formula	space group	case	experimental value	method	remark	result
In3AlAs4	P-43m	Si on Al's site	-	DFT-HSE06	further charges may be stable	(+/0) defect level above the top of the valence band 1.03 eV; (+/0) defect level below the bottom of the conduction band 0.00 eV
Ba2RhIr3Sn4	P-4m2, no. 115	-	-	DFT-r2SCAN	-	DOS(EF) 0.65 per eV per atom
Y6ZnHg3In2	I4mm, no. 107	-	-	DFT-r2SCAN	-	atomic volume 25 Å^3/atom
In2SiSeS2	P-1, no. 2	-	-	r²SCAN+rVV10	-	energy of exfoliation 23.4 meV/Å^2; E_exf per atom 102 meV/atom; depth of the monolayer valence band maximum below the vacuum level 5.29 eV; electron affinity of the monolayer 2.93 eV
AgCuHgSiSe4	I-4, no. 82	for T = 300 K	-	DFT-r2SCAN	-	wavenumber below which vibrational modes carry 50% of the heat current 20 cm⁻¹; wavenumber below which vibrational modes carry 90% of the heat current 72 cm⁻¹
Cs8As2Se	Immm, no. 71	-	-	r²SCAN+rVV10 shifted to the HSE06 gap	-	calculated onset–gap separation (E_onset − E_gap) 0.52 eV; lowest photon energy with direct absorption coefficient α_dir ≥ 10 μm⁻¹ 2.00 eV; theoretical maximum power conversion efficiency of a 0.5 μm thick solar cell from direct absorption 19.7 %
WB2(0001)/CaSnF6(01-12) interface	-	-	-	r²SCAN+rVV10	this method failed a lab check: work of separation	work of separation 1.72 J/m^2
Sc2ZrRu3	P-3m1, no. 164	-	-	DFT-r2SCAN	-	ρλ along the worst axis 10.6 ×10⁻¹⁶ Ω m²
corundum-type Mg4Ta2O9	P-3c1, no. 165	Ta antisite on the Mg site (Ta_Mg), Wyckoff 4d, x = 1/3, y = 2/3, z = 0.31	-	DFT-HSE06	-	ZPL for capture of a valence-band hole (initial charge state +2) 4.11 eV; Franck-Condon shift dFC for capture of a hole by a center of charge +2 1.24 eV; average phonon energy ⟨ħω⟩ for hole trapping at a defect of charge +2 71 meV; lower bound on the Huang–Rhys factor S for hole capture in charge state +2 17.4; classical activation barrier to radiationless hole capture at a centre of charge +2 1.66 eV; luminescence band maximum for radiative capture of a hole by the defect with charge +2 2.87 eV
D019 Ti3In	P63/mmc, no. 194	(0001)-oriented surface, Ti3In termination above Ti3In	-	DFT-r2SCAN	-	specific surface energy 1.9 J/m^2
Y3RuSi3	Pnma, no. 62	-	-	DFT-r2SCAN	-	DOS(EF) 0.41 per eV per atom
V2Ni3Pt4	C2/m, no. 12	-	-	DFT-r2SCAN	-	elastic constant C46 11.3 GPa
Sr2TbCu2GaO7	Ima2, no. 46	-	-	r²SCAN+U	-	per-atom electron population of the occupied Ga(4p) states 0.8; occupied Ga 4p band centre relative to the VBM -3.25 eV; per-atom electron population of the occupied O(2p) states 5.1; occupied O 2p band centre relative to the VBM -2.48 eV
LiPd2In	I4/mmm, no. 139	-	-	DFT-r2SCAN	-	average Bader charge of Li 0.86 e; average Bader charge of Pd -0.69 e; average Bader charge of In 0.52 e
Sr5Te4Se	I4/mmm, no. 139	-	-	r²SCAN+SOC	-	ratio of electrical conductivity to relaxation time at 900 K without doping 5.8e-05 ×10¹⁸ per Ω m s
NiAs-type MgTe	P63/mmc	interstitial Te, in the growth that favours it most	-	r²SCAN+rVV10 with HSE06 band edges	-	defect formation energy E^f for a mid-gap Fermi level 2.76 eV
magnesium metasilicate post-perovskite	-	electron carriers	-	HSE06+SOC	-	Seebeck coefficient S at T = 900 K and doping concentration 1e+18 cm⁻³ -517 μV K⁻¹; Seebeck coefficient S at T = 900 K and doping concentration 1e+19 cm⁻³ -321 μV K⁻¹; Seebeck coefficient S at T = 900 K and doping concentration 1e+20 cm⁻³ -142 μV K⁻¹
MgHf2Zr2	Cmcm, no. 63	-	-	DFT-r2SCAN	-	saturation magnetic polarisation Js 0.060 T; spin polarisation P(EF) -20 %
CuGe2P3	Cc, no. 9	free holes	-	HSE06+SOC	-	max. power factor/τ (Seebeck magnitude ≥ 100 μV/K, T = 300 K) 7.5 ×10¹⁰ W/(m K² s)
Zr3GeO8	I-42m, no. 121	(110) plane strained biaxially by +2%	-	DFT-r2SCAN	-	lowest Γ-point phonon frequency excluding acoustic modes (imaginary reported as negative) 109.2 cm⁻¹; average ε∞ 4.783; directionally averaged long-wavelength refractive index 2.187
Zn3CoFe8O16	P-4m2, no. 115	-	-	r²SCAN+U shifted to the HSE06 gap	-	calculated onset–gap separation (E_onset − E_gap) 0.90 eV; lowest photon energy with direct absorption coefficient α_dir ≥ 10 μm⁻¹ 3.61 eV; optical absorption coefficient for vertical transitions at a wavelength of 589 nm 0.00 per μm; theoretical maximum power conversion efficiency of a 0.5 μm thick solar cell from direct absorption 4.9 %
NbRh2Al	P4/mmm	-	-	DFT-HSE06	without LO-TO splitting	highest phonon wavenumber at q = 0 (without LO–TO splitting) 348 cm⁻¹
Li4RhHfO6	C2, no. 5	-	-	DFT-r2SCAN	-	EFG Vzz (Rh) -16.8 ×10²¹ V/m²; ηQ(Rh) 0.03; EFG Vzz (Hf) 5.90 ×10²¹ V/m²; ηQ(Hf) 0.29; Hf NQCC (absolute value) 481 MHz; position of the highest-frequency peak in the hafnium NQR spectrum 102 MHz
La2CoTiO6	P21/c	-	static permittivity = 30 (complex perovskite, at microwave frequency)	r²SCAN+U and HSE06	-	static dielectric constant ε0 30